DFT results

Cs2Co3S4 (Ibam) by r2SCAN shifted to the HSE06 gap -> refractive index at 589 nm (along a) 2.43, refractive index at 589 nm (along b) 2.43, refractive index at 589 nm (along c) 2.09